| Compound | Symmetry | System | Theory | Remark | Result | lab value |
|---|---|---|---|---|---|---|
| hexagonal CaAuGe | P-6m2, #187 | - | PET-OMat-S (machine-learned potential) | without LO-TO splitting | top optical phonon 188 cm⁻¹ | - |
| NaTaO2 | P63/mmc | - | DFT (r2SCAN) | - | energy of formation -2.47 eV per atom | - |
| monoclinic Nb2VO7 | P21, #4 | - | r2SCAN+U+rVV10 | the magnetic order is undecided | net moment 0.10 μB per atom | - |
| monoclinic C7H4Cl2N4 | P21/c, #14 | - | r2SCAN+rVV10 | - | electron density of states mass 2.1 m_e; effective density of conduction states at 300 K 7.9e+19 per cm³; distance to the next conduction band 0.00 eV; hole mass 5.4 m_e; hole density of states mass 7.5 m_e; effective density of valence states at 300 K 5.1e+20 per cm³ | - |
| rhombohedral ordered In0.6Ga0.4As0.8Sb0.2 | R3m, #160 | at p = 1.5 GPa | PET-OMAD-S (machine-learned potential) | without LO-TO splitting | top optical phonon 257 cm⁻¹ | - |
| tetragonal ordered Mg0.2Zn0.8O | I-4, #82 | - | DFT (LDA) | - | computed band gap 1.37 eV | Mg0.2Zn0.8O (alloy, wurtzite, P63mc): optical gap 3.75 eV (film, 300 K, nominal composition, Mg fraction 0.1725 by EDX, Tauc plot of absorption) |
| wurtzite GaN | P63mc, #186 | gallium-site scandium adjacent to gallium-site indium (Sc_Ga–In_Ga) | hybrid DFT (HSE06) | - | binding energy (positive if they attract) (In_Ga(0) + Sc_Ga(0) → In_Ga–Sc_Ga(0)) 0.00 eV | - |
| tetragonal Mg30CoNbO32 | P4/mmm, #123 | - | r2SCAN+U | - | energy of formation -2.93 eV per atom | - |
| antiperovskite Sc3AlN | - | (110) surface | DFT (r2SCAN) | - | surface energy 1.93 J/m² | - |
| tetragonal Hf2ZrIn | I4/mmm, #139 | - | DFT (r2SCAN) | - | mean Bader basin volume (Hf) 21.1 Å³; mean Bader basin volume (Zr) 18.9 Å³; mean Bader basin volume (In) 27.0 Å³ | - |
| tetragonal CuMnIn2Te4 | I-42m, #121 | - | r2SCAN+rVV10 | - | rms displacement along one axis at 0 K (Cu) 0.056 Å; rms displacement along one axis at 0 K (Mn) 0.055 Å; rms displacement along one axis at 0 K (In) 0.048 Å; rms displacement along one axis at 0 K (Te) 0.047 Å | - |
| monoclinic In5GaN5As | Cm, #8 | (001)-plane biaxial strain: +1% | DFT (r2SCAN) | - | lattice constant a 13.61 Å; lattice constant b 3.614 Å; lattice constant c 8.480 Å; density 6.524 g/cm³; mean distance to the nearest neighbour 2.164 Å; shortest distance from Ga to its first shell of neighbours 2.024 Å | - |